First-principles data

1. tetragonal V₈Pt (I4/mmm, No. 139): MACE-MPA-0 (machine-learned potential) frequency of the lowest Γ-point optical mode (negative values denote imaginary frequencies) 110.5 cm⁻¹
2. eta-Mn3N2 (I4/mmm): r2SCAN net magnetization 0.00 Bohr magnetons per atom
3. CaC2 (Immm): r2SCAN electron effective mass for density of states calculations 0.71 m_e, CB effective density of states at room temperature 1.5e+19 cm^-3, gap to the next-higher conduction band 1.28 eV, hole effective mass 1.2 m_e, mdh* 2.4 m_e, valence-band effective DOS at room temperature 9.6e+19 cm^-3
4. monoclinic Cs₄MoF₇ (C2/m, No. 12): r²SCAN+U closest Mo–F contact distance 2.05 Å, closest Cs–F contact distance 2.79 Å
5. orthorhombic C₄H₄N₂NiO₁₀V₄ (Cmcm, No. 63): r²SCAN+rVV10 3d-projected electron count per Ni site in the occupied bands 8.2, barycentre of the filled part of the Ni 3d band referenced to the valence band edge Ev -3.02 eV, 3d-projected electron count per V site in the occupied bands 3.0, barycentre of the filled part of the V 3d band referenced to the valence band edge Ev -4.79 eV, 2p-projected electron count per C site in the occupied bands 2.4, barycentre of the filled part of the C 2p band referenced to the valence band edge Ev -6.75 eV
6. tetragonal CaLa₄Te₅ (I4/mmm, No. 139): r2SCAN transition temperature Tc calculated with μ* set to 0.10 0.59 K, transition temperature Tc calculated with μ* set to 0.16 0.11 K
7. orthorhombic Ca₂BiMnO₆ (Cmc2₁, No. 36), for T = 300 K: r²SCAN+U median group speed of heat-carrying modes in the direction of best heat conduction 2.1 km/s, median lifetime of phonons carrying heat along the best-conducting direction 6.9 ps
8. trigonal ordered W₀.₅Mo₀.₅O₃ (P3m1, No. 156), P3m1 ordered phase, 67% dissimilar pairs: HSE06 calculated bandgap energy 3.24 eV
9. orthorhombic MgTeO₃ (Pnma, No. 62): r²SCAN shifted to the HSE06 gap direct absorption onset at α = 1 μm⁻¹ 4.83 eV, calculated E_onset − Eg 0.08 eV, direct absorption onset at α = 10 μm⁻¹ 5.15 eV, direct absorption coefficient at 589 nm 0.00 per μm, ideal PCE at 0.5 μm absorber thickness (direct transitions only) 0.0 %
10. cubic CrRuIrGa (F4̄3m, No. 216): BEEF-vdW (remark: not the ground state) calculated bandgap energy 0.00 eV
11. cubic BaPo (Fm3̄m, No. 225): r²SCAN+rVV10 average Bader volume of Ba 30.6 Å3, average Bader volume of Po 60.7 Å3
12. alpha-Al₂O₃ (R3̄c, No. 167), pair made of Cl on the O site and an Al-site vacancy (Cl_O–V_Al): HSE06 (remark: Cl_O–v_Al(+3) can rearrange into a lower defect; Cl_O–v_Al can rearrange into a lower defect; another spin is within 0.1 eV) total magnetic moment in charge state +3 1 μ_B
13. rhombohedral Ba₂AuO₂Br (R3̄m, No. 166): r²SCAN + spin-orbit coupling r2SCAN Eg w/ SOC 2.45 eV
14. monoclinic Sc₈As₃Se₄ (C2/m, No. 12): r2SCAN DOS at the Fermi level 0.46 per eV per atom
15. Sm2O2(CN2) (P-3m1): r2SCAN electric field gradient Vzz at N 1.42 ×10²¹ V/m², N-site field-gradient asymmetry parameter 0.00, absolute value of eQV_zz/h at the nitrogen nucleus 0.703 MHz, highest zero-field quadrupole resonance frequency of the N nuclei 0.527 MHz
16. BeMnGa4Se8 (P-4): r²SCAN shifted to the HSE06 gap calculated E_onset − Eg 0.04 eV, direct absorption onset at α = 10 μm⁻¹ 3.26 eV, direct absorption coefficient at 589 nm 0.00 per μm, ideal PCE at 0.5 μm absorber thickness (direct transitions only) 8.1 %
17. monoclinic MnCo₃As₄ (P2/m, No. 10): r2SCAN electric field gradient Vzz at Mn -4.81 ×10²¹ V/m², Mn-site field-gradient asymmetry parameter 0.20, absolute value of eQV_zz/h at the manganese nucleus 38.3 MHz, highest zero-field quadrupole resonance frequency of the Mn nuclei 11.4 MHz
18. SrVOSe2 (C2/m): r2SCAN 3d-projected electron count per V site in the occupied bands 3.4, V 3d-band center vs. EF (occupied states) -2.30 eV, 2p-projected electron count per O site in the occupied bands 5.0, O 2p-band center vs. EF (occupied states) -3.69 eV, 4p-projected electron count per Se site in the occupied bands 4.8, Se 4p-band center vs. EF (occupied states) -2.48 eV
19. CaBi3Se6 (P21/m): r²SCAN+rVV10 6s-projected electron count per Bi site in the occupied bands 1.9, Bi 6s-band center vs. EF (occupied states) -10.24 eV, 6p-projected electron count per Bi site in the occupied bands 2.3, 4p-projected electron count per Se site in the occupied bands 4.7, Se 4p-band center vs. EF (occupied states) -2.03 eV
20. C5H8O3S2 (P21/c): r²SCAN+rVV10 electron effective mass me* at 2° from c 1.1 m_e, me* at 2° from the (100) plane normal 5.7 m_e, electron effective mass along b 10 m_e
21. β-Zn₂V₂O₇ (C2/m, No. 12): r2SCAN energy above the convex hull 23 meV/atom, E_coh 5.15 eV atom⁻¹, density 4.30 g cm⁻³
22. cubic LaPt₄Hg (F4̄3m, No. 216), (2 1 1) surface: LDA surface energy per unit area 1.81 J m-2
23. Ag3TcBr6Cl2 (C2/m): r²SCAN+rVV10 atomic volume 26.2 Å^3/atom
24. Cd3Se2S (Cc), interstitial H: a hydrogen-like model (on r²SCAN+rVV10's band mass) (remark: a hydrogen-like estimate) deepest defect transition level measured from the nearer of the VBM and CBM (HSE06) 0.02 eV
25. hexagonal La₂Si₃O₉ (P6₃/m, No. 176): r2SCAN Froehlich coupling parameter of the electron polaron 5.05, polaronic binding energy of a conduction electron 329 meV, polaron mass for electrons 9.0 m_e, Fröhlich electron-phonon coupling parameter for holes 6.85, effective LO phonon energy ħω_LO 60 meV
26. trigonal ZnCd₂Te₃ (P3m1, No. 156): GLLB-SC calculated bandgap energy 1.26 eV
27. B20 RuSi, (1 1 1) surface, top layer a half layer of Ru, then 3 Si, from the bulk band edges: r2SCAN surface electron affinity (EA) 4.57 eV
28. Cs3AuSi4 (Pmmn), temperature: 300: Boltzmann equation in r²SCAN average lattice thermal conductivity at room temperature (r2SCAN) 0.50 W m-1 K-1, minimum principal component of κph(300 K) from the BTE at the r²SCAN level 0.35 W m-1 K-1, ratio of largest to smallest principal lattice thermal conductivity at room temperature from the phonon Boltzmann equation at the r²SCAN level 1.96, mean fractional phonon linewidth at room temperature from r²SCAN Boltzmann transport calculations 5.06 %, proportion of κL due to wave-like phonon tunnelling at room temperature (Boltzmann equation, r2SCAN) 13.23 %
29. monoclinic LaCN₂F (P2₁/m, No. 11): r2SCAN atomic volume 13.5 Å^3/atom
30. MnAlGe/6H-SiC(0001) contact: r²SCAN with HSE06 band edges (remark: this method failed its lab check) hole injection barrier 2.02 eV
31. orthorhombic YSc₂Ga (Cmcm, No. 63): r2SCAN bare plasma frequency ωpl 2.86 eV, r.m.s. Fermi speed 3.18 ×10⁵ m/s, product of resistivity and mean free path 20.8 ×10⁻¹⁶ Ω m², lowest free-carrier plasma energy 1.47 eV, maximum plasma frequency 4.11 eV, ρλ along the most favorable axis 10.9 ×10⁻¹⁶ Ω m²
32. Ba6PSe2Cl3 (C2/m): r²SCAN+rVV10 L* 37, a* value -12, b* coordinate in CIELAB colour space -9, C*ab 15